DFT results

According to r²SCAN+U, Fe10OF19 [P1] has a number of electrons in occupied 3d states per Fe atom of 6.1, a Fe 3d-band center vs. VBM (occupied states) of -3.67 eV, a number of electrons in occupied 2p states per O atom of 5.2, an O 2p-band center vs. VBM (occupied states) of -3.41 eV, a number of electrons in occupied 2p states per F atom of 5.7 and a F 2p-band center vs. VBM (occupied states) of -5.62 eV.
According to r2SCAN, rhombohedral BaMg₂Ag₂Ga₂ [R3̄m, No. 166] has a number of electrons in occupied 4p states per Ga atom of 3.2 and an occupied Ga 4p band center relative to the Fermi level of -1.73 eV.
At the r²SCAN+rVV10 level, orthorhombic Sr₃AlSb₃ [Pnma, No. 62] shows a number of electrons in occupied 3p states per Al atom of 2.1, a number of electrons in occupied 5s states per Sb atom of 1.7, a Sb 5s-band center vs. VBM (occupied states) of -8.77 eV, a number of electrons in occupied 5p states per Sb atom of 4.5 and a Sb 5p-band center vs. VBM (occupied states) of -1.72 eV.
At the r2SCAN level, La2Ni3AuGe4 [P-4m2] shows a number of electrons in occupied 5d states per La atom of 2.3, an occupied La 5d band center relative to the Fermi level of -2.78 eV, a number of electrons in occupied 4f states per La atom of 0.2, an occupied La 4f band center relative to the Fermi level of -1.91 eV, a number of electrons in occupied 3d states per Ni atom of 8.9 and an occupied Ni 3d band center relative to the Fermi level of -1.90 eV.
At the r2SCAN level, hexagonal ErAuIn [P6̄2m, No. 189] shows a number of electrons in occupied 5d states per Er atom of 2.1, an occupied Er 5d band center relative to the Fermi level of -2.68 eV, a number of electrons in occupied 5d states per Au atom of 9.5, an occupied Au 5d band center relative to the Fermi level of -5.36 eV, a number of electrons in occupied 5s states per In atom of 1.2 and an occupied In 5s band center relative to the Fermi level of -6.16 eV.
At the r2SCAN level, Sc12Co6Sn [Im-3] shows a number of electrons in occupied 5p states per Sn atom of 3.6 and an occupied Sn 5p band center relative to the Fermi level of -2.40 eV.
At the r2SCAN level, CePdSn [P-62m] shows a number of electrons in occupied 5d states per Ce atom of 2.1, an occupied Ce 5d band center relative to the Fermi level of -2.54 eV, a number of electrons in occupied 4f states per Ce atom of 1.2, an occupied Ce 4f band center relative to the Fermi level of -0.39 eV, a number of electrons in occupied 4d states per Pd atom of 9.2 and an occupied Pd 4d band center relative to the Fermi level of -3.65 eV.
According to r2SCAN, tetragonal Pd₂Pt₉Ag [P4/mmm, No. 123] has a number of electrons in occupied 4d states per Pd atom of 9.2, an occupied Pd 4d band center relative to the Fermi level of -2.82 eV, a number of electrons in occupied 5d states per Pt atom of 8.9, an occupied Pt 5d band center relative to the Fermi level of -3.19 eV, a number of electrons in occupied 4d states per Ag atom of 9.8 and an occupied Ag 4d band center relative to the Fermi level of -4.39 eV.
At the r²SCAN+U+rVV10 level, TlCoVCl6 [C2] shows a number of electrons in occupied 6s states per Tl atom of 2.0, a Tl 6s-band center vs. VBM (occupied states) of -3.03 eV, a number of electrons in occupied 6p states per Tl atom of 0.7, a number of electrons in occupied 3d states per Co atom of 7.2, a Co 3d-band center vs. VBM (occupied states) of -3.25 eV and a number of electrons in occupied 3d states per V atom of 3.4.
According to r²SCAN+rVV10, orthorhombic LiNb₆Cl₁₉ [Pmma, No. 51] has a number of electrons in occupied 4d states per Nb atom of 3.8, a number of electrons in occupied 3p states per Cl atom of 5.3 and a Cl 3p-band center vs. VBM (occupied states) of -3.95 eV.
According to r²SCAN+rVV10, triclinic C₁₄H₁₂CdN₄O₂S₂ [P1̄, No. 2] has a number of electrons in occupied 4d states per Cd atom of 10, a Cd 4d-band center vs. VBM (occupied states) of -6.93 eV, a number of electrons in occupied 2p states per C atom of 2.7, a C 2p-band center vs. VBM (occupied states) of -4.97 eV, a number of electrons in occupied 2p states per O atom of 4.5 and an O 2p-band center vs. VBM (occupied states) of -4.02 eV.
According to r2SCAN, hexagonal Sc₇P₃ [P6₃mc, No. 186] has a number of electrons in occupied 3d states per Sc atom of 1.9, an occupied Sc 3d band center relative to the Fermi level of -1.64 eV, a number of electrons in occupied 3p states per P atom of 4.1 and an occupied P 3p band center relative to the Fermi level of -3.83 eV.